Calculated properties

1. CsK2GaBi2 (Ibam, No. 72): r2SCAN+rVV10 cell volume V 1008 Å³, number of atoms in the cell 24
2. GdNi(SO4)(OH)3 (Pnma, No. 62): r2SCAN+U cell volume V (52 atoms) 529.9 Å³
3. Na6FeCl8 (Fm-3m, No. 225): r2SCAN+rVV10 cell volume V (60 atoms) 1346 Å³
4. HfTi3 (P6_3/mmc, No. 194): r²SCAN cell volume V 148.7 Å³, number of formula units Z 2
5. Ir3Fe (P63/mmc): PET-OMat-S (machine-learned potential) (remark: not the ground state) cell volume V 111.0 Å³, number of formula units Z 2
6. Sr2MoO4 (Cmce): r2SCAN+U cell volume V (Z = 8) 810.9 Å³, volume per atom 14.48 Å³
7. GaAl2PAs2 (Imm2, No. 44): LDA cell volume V 258.9 Å³, number of atoms in the cell 12
8. Cu2SnSeS2 (Cc, No. 9): HSEsol cell volume V (24 atoms) 493.7 Å³
9. AlCo2 (Fd-3m, No. 227): PBEsol cell volume V (24 atoms) 280.6 Å³
10. LaLu5N6 (C2/m, No. 12): PBEsol cell volume V (Z = 2) 332.8 Å³, volume per atom 13.87 Å³
11. uranium difluoride dioxide (UO2F2) (R-3m, No. 166): HSE06+D3 cell volume V (hexagonal axes) 231.6 Å³, number of formula units Z 3, volume per atom 15.44 Å³
12. MgV8O9 (Pmmn, No. 59): r²SCAN cell volume V (Z = 2) 350.3 Å³, volume per atom 9.730 Å³
13. Ta2CuNiAl8 (P4/mmm, No. 123): EAM (force field) cell volume V (12 atoms) 248.8 Å³, volume per atom 20.73 Å³
14. Ca6Bi3O (Cmc2_1, No. 36): r2SCAN+rVV10 cell volume V 1320 Å³, number of atoms in the cell 40, volume per atom 32.99 Å³
15. SrMgBr4 (R-3m, No. 166): PBE cell volume V (hexagonal axes) 552.8 Å³, number of atoms in the cell 18
16. barium magnesium tetrafluoride (BaMgF4) (Cmc2_1, No. 36): PBEsol cell volume V 347.0 Å³, number of atoms in the cell 24